DFT results

compound; symmetry; theory; result
cubic CdS4Sc2; Fd-3m, cubic; r²SCAN; "cell volume V (Z = 8) 1253 Å³; volume per atom 22.37 Å³"
Ni3P; I-4; PBEsol, at 300 K with vibrations, on the crystal relaxed again in that; "unit cell volume (Z = 8) 341.4 Å³; volume per atom 10.67 Å³"
cubic AmCaH6Li2; Fm-3m, cubic; r²SCAN; "cell volume 390.8 Å³; number of formula units Z 4"
rock-salt ClTl; -; PET-OMAD-S (machine-learned potential); "cell volume 253.7 Å³; number of atoms in the cell 8"
cubic Cl6Cs2InLi; Fm-3m, cubic; GGA-PBEsol; "volume of the conventional unit cell 1068 Å³; number of formula units Z 4"
monoclinic Al4GeP4Si3; Cm, monoclinic; r²SCAN; "volume of the unit cell 498.3 Å³; number of formula units Z 2; volume per atom 20.76 Å³"
monoclinic ClN3Si; P2_1/m, monoclinic; r²SCAN; "unit cell volume (10 atoms) 193.7 Å³; volume per atom 19.37 Å³"
bixbyite-type Fe2O3; -; r²SCAN; "unit-cell volume (80 atoms) 824.0 Å³; volume per atom 10.30 Å³"
monoclinic MoO6TaTh; Pc, monoclinic; r²SCAN+U+rVV10; "volume of the conventional unit cell 245.9 Å³; number of formula units Z 2"
rhombohedral Cu4Ge2K; R-3m, rhombohedral; r²SCAN; "unit cell volume (hexagonal axes, Z = 3) 378.6 Å³; volume per atom 18.03 Å³"
monoclinic Al2As4GaIn2Sb; Cm, monoclinic; r²SCAN; "unit cell volume 524.4 Å³; number of formula units Z 2; volume per atom 26.22 Å³"
tetragonal AgBiCu; I4/mmm, tetragonal; DFT-LDA; "unit cell volume (Z = 4) 230.0 Å³; volume per atom 19.17 Å³"